rhombohedral SnSi7 (No. 146)
functional: PBEsol
volume of the conventional unit cell (hexagonal axes): 460.6 Å³
number of formula units Z: 3

Y4TeSSe4 (Cm)
functional: LDA
volume of the unit cell: 542.3 Å³
number of atoms in the cell: 20
volume per atom: 27.12 Å³

orthorhombic AlLa2Si2 (No. 63)
functional: r2SCAN
unit cell volume: 487.8 Å³
number of atoms in the cell: 20

orthorhombic ordered KBr0.25Cl0.75 (No. 44)
functional: MS0
unit cell volume (16 atoms): 646.1 Å³
volume per atom: 40.38 Å³

rhombohedral CdCl2 (No. 166)
functional: vdW-DF-cx
cell volume (hexagonal axes): 225.8 Å³
number of formula units Z: 3

rhombohedral Al8MoSc3 (No. 160)
functional: r2SCAN
conventional cell volume (hexagonal axes): 611.3 Å³
number of atoms in the cell: 36
volume per atom: 16.98 Å³

orthorhombic AlZnMg (No. 63)
functional: r2SCAN
unit cell volume (12 atoms): 213.8 Å³

La2S2HF (P-6m2)
functional: PBEsol
cell volume V: 109.1 Å³
number of atoms in the cell: 6
volume per atom: 18.18 Å³

orthorhombic MoTa3SiP3 (No. 38)
functional: r²SCAN+D3(BJ)-ATM
volume of the unit cell (Z = 2): 247.9 Å³
volume per atom: 15.50 Å³

In2Al3P4As (R3m)
functional: PET-OMat-S (machine-learned potential)
volume of the unit cell (hexagonal axes, 30 atoms): 704.8 Å³

tetragonal ZrMgSb (No. 139)
functional: r2SCAN
cell volume: 282.2 Å³
number of atoms in the cell: 12

Mn2FeCl6 (Pnnm)
functional: r²SCAN+U+rVV10
unit-cell volume (18 atoms): 387.9 Å³

rhombohedral ordered Sc0.75Al0.25N (No. 166)
functional: PBEsol
cell volume (hexagonal axes): 250.5 Å³
number of atoms in the cell: 24

orthorhombic Cd3SSe2 (No. 71)
functional: PET-OMat-S (machine-learned potential)
unit cell volume: 273.4 Å³
number of atoms in the cell: 12
volume per atom: 22.78 Å³

orthorhombic MoTiZrN3 (No. 44)
functional: HSE06
unit cell volume: 123.9 Å³
number of atoms in the cell: 12

triclinic K4As3PH4 (No. 1)
functional: PBEsol
conventional cell volume (Z = 1): 306.8 Å³
volume per atom: 25.57 Å³

GaSiSe (R-3m)
functional: r²SCAN+D4
volume of the conventional unit cell (hexagonal axes, 18 atoms): 418.0 Å³

EuPt4Ge2 (Cmmm)
functional: r2SCAN
unit cell volume (Z = 2): 249.9 Å³

AgCuZnSiTe3Se (P1)
functional: PET-OMat-S (machine-learned potential)
unit cell volume: 220.0 Å³
number of formula units Z: 1

trigonal RuBaGeO6 (No. 149)
functional: r2SCAN
cell volume (Z = 1): 129.8 Å³

hexagonal VGaC2 (No. 186)
functional: PBEsol
unit cell volume (Z = 2): 96.11 Å³
volume per atom: 12.01 Å³

monoclinic Co2PbCl6 (No. 12)
functional: r²SCAN+U+rVV10
volume of the unit cell: 494.5 Å³
number of formula units Z: 2

orthorhombic AlCuAgPt (No. 47)
functional: PBEsol
unit cell volume (Z = 1): 56.98 Å³

trigonal Zr5Y3CsN9 (No. 156)
functional: r2SCAN
cell volume V: 251.8 Å³
number of formula units Z: 1

hexagonal AuCsTe (No. 194)
functional: r²SCAN+rVV10
unit cell volume: 214.4 Å³
number of atoms in the cell: 6

tetragonal Zn2Ru2CaC (No. 123)
functional: r2SCAN
unit cell volume: 91.50 Å³
number of formula units Z: 1

HfRhBi (F-43m)
functional: r2SCAN
unit-cell volume: 259.0 Å³
number of formula units Z: 4
volume per atom: 21.58 Å³

cubic Co3Ir (No. 221)
functional: PET-OMat-S (machine-learned potential)
conventional cell volume (Z = 1): 47.36 Å³

tetragonal In3Ru (No. 136)
functional: MACE-MPA-0 (machine-learned potential)
unit cell volume (16 atoms): 364.2 Å³
volume per atom: 22.76 Å³

tetragonal Cu2RuAl2 (No. 139)
functional: r2SCAN
volume of the conventional unit cell: 127.4 Å³
number of atoms in the cell: 10
volume per atom: 12.74 Å³

orthorhombic TiK2Cs2Te4 (No. 21)
functional: LDA
unit cell volume: 826.9 Å³
number of formula units Z: 2

NiAsO3 (P-31m)
functional: r²SCAN+U
unit-cell volume (Z = 2): 125.6 Å³